{"formula": "Na3Sr3SbP2", "sg": "P-62m", "xc": "r2SCAN+rVV10 shifted to the HSE06 gap", "refractive index for 589 nm light polarised normal to the c axis": 3.23, "index of refraction along c at a wavelength of 589 nm": 3.41}